Crystal & Symmetry & Case & Functional & Result \\
\hline
In2ScZr9 & No. 123 & indium-site lead, 1 of 4 replaced & DFT-LDA & density of states N(E) averaged over approximately EF ± 0.4 eV 1.221 states/eV per atom \\
Ca3InO & Pm-3m & - & optB88-vdW & density of states N(E) averaged over approximately EF ± 0.4 eV 0.556 states/eV per atom \\
Ba2CoPO6 & Fm-3m & spins ferromagnetic & TASK & density of states N(E) averaged over approximately EF ± 0.4 eV 0.351 states/eV per atom; spin polarisation near the Fermi level -99.53 %; largest local spin magnetic moment μ_spin 2.947 μ_B \\
Br22C10 & No. 2 & under biaxial strain of -1.6% in the (100) plane & r2SCAN meta-GGA & density of states N(E) averaged over approximately EF ± 0.4 eV 0.162 states/eV per atom \\
CsS2Yb & No. 194 & sulfur-site arsenic, 1 of 16 replaced & TM & density of states N(E) averaged over approximately EF ± 0.4 eV 0.208 states/eV per atom \\
GaInSb & No. 194 & - & rev-vdW-DF2 & density of states N(E) averaged over approximately EF ± 0.4 eV 0.416 states/eV per atom; frequency of the highest optical mode at Γ in the computed cell 120.5 cm⁻¹ \\
Cu3NiRhTa & No. 160 & - & GGA-PBEsol & density of states N(E) averaged over approximately EF ± 0.4 eV 0.609 states/eV per atom; shear modulus (VRH average) 99.75 GPa; VRH Young's modulus 261.5 GPa; frequency of the highest optical mode at Γ in the computed cell 415.1 cm⁻¹; excess enthalpy over a mechanical mixture of F-43m TaRhNi4 and F-43m TaRhCu4 12.10 meV per atom; isotropic Poisson ratio (VRH) 0.311 \\
AgCu4Ni8Sn3 & No. 47 & tin-site indium (site 1 of 2), 1 of 6 replaced & r2SCAN meta-GGA & density of states N(E) averaged over approximately EF ± 0.4 eV 0.458 states/eV per atom \\
HfNi2Si2 & No. 139 & nickel-site germanium, 1 of 10 replaced & HSE06 hybrid DFT & density of states N(E) averaged over approximately EF ± 0.4 eV 0.263 states/eV per atom \\
Al3Ge2Hf3Pt & No. 157 & neutral vacancy on the hafnium sublattice, 27-atom host supercell & r2SCAN meta-GGA & density of states N(E) averaged over approximately EF ± 0.4 eV 0.490 states/eV per atom \\
S5Se3Ti4 & No. 6 & - & DFT-LDA & density of states N(E) averaged over approximately EF ± 0.4 eV 0.331 states/eV per atom \\
BPt4U & No. 191 & - & WC & density of states N(E) averaged over approximately EF ± 0.4 eV 1.377 states/eV per atom; spin polarisation near the Fermi level 74.11 %; largest local spin magnetic moment μ_spin 2.053 μ_B \\
1T-TiSe2 & P-3m1 & - & DFT-LDA & density of states N(E) averaged over approximately EF ± 0.4 eV 0.395 states/eV per atom \\
CaAuAl & Pnma & neutral Au-on-Ca antisite, 24-atom cell & HSE06 hybrid DFT & density of states N(E) averaged over approximately EF ± 0.4 eV 0.331 states/eV per atom \\
A15 Nb3Al & Pm-3n & Li substituting for Al, 25% Li & OFR2 & density of states N(E) averaged over approximately EF ± 0.4 eV 1.267 states/eV per atom \\
C2Ge7Sn3 & No. 8 & - & DFT-LDA & density of states N(E) averaged over approximately EF ± 0.4 eV 0.189 states/eV per atom \\